First-principles data

compound; space group; method; result
Ba3Al2Ge4; No. 12; DFT-r2SCAN; "permittivity at 633 nm (ε1) 13; permittivity at 633 nm (ε2) 17"
Nd2Te5; No. 63; r2SCAN+rVV10; "permittivity at 633 nm (ε1) 0.94; permittivity at 633 nm (ε2) 3.1"
LaO; P63/m; r2SCAN+rVV10; "permittivity at 633 nm (ε1) -3.1; permittivity at 633 nm (ε2) 7.0"
Ba2Pd4GeBi3; No. 115; r2SCAN+rVV10; "permittivity at 633 nm (ε1) -6.1; permittivity at 633 nm (ε2) 8.1"
ScRhSn2; No. 63; DFT-r2SCAN; "permittivity at 633 nm (ε1) 3.4; permittivity at 633 nm (ε2) 18"
Ba2CaPd3Bi4; No. 115; r2SCAN+rVV10; "permittivity at 633 nm (ε1) 3.4; permittivity at 633 nm (ε2) 8.4"
LaTh3As4; Cmmm; r2SCAN+rVV10; "permittivity at 633 nm (ε1) 6.2; permittivity at 633 nm (ε2) 3.9"
SrMg3Ni; Pm-3m; DFT-r2SCAN; "permittivity at 633 nm (ε1) 3.4; permittivity at 633 nm (ε2) 25"
Sr2AlIrO6; Fm-3m; DFT-r2SCAN; "permittivity at 633 nm (ε1) 3.0; permittivity at 633 nm (ε2) 0.46"
ThRu2SiC; No. 63; DFT-r2SCAN; "permittivity at 633 nm (ε1) 5.4; permittivity at 633 nm (ε2) 19"
Fe13Si3; No. 221; DFT-r2SCAN; permittivity at 633 nm (ε2) 25
Te2Se; No. 164; r2SCAN+rVV10; "permittivity at 633 nm (ε1) -40; permittivity at 633 nm (ε2) 7.3"
Hf5B6; No. 65; DFT-r2SCAN; "permittivity at 633 nm (ε1) 4.0; permittivity at 633 nm (ε2) 14"
Ca4PtN; No. 15; DFT-r2SCAN; "permittivity at 633 nm (ε1) -1.3; permittivity at 633 nm (ε2) 5.4"
Ca2Pd; No. 189; DFT-r2SCAN; "permittivity at 633 nm (ε1) -7.9; permittivity at 633 nm (ε2) 11"
CoMn3N4; No. 121; DFT-r2SCAN; "permittivity at 633 nm (ε1) 2.9; permittivity at 633 nm (ε2) 13"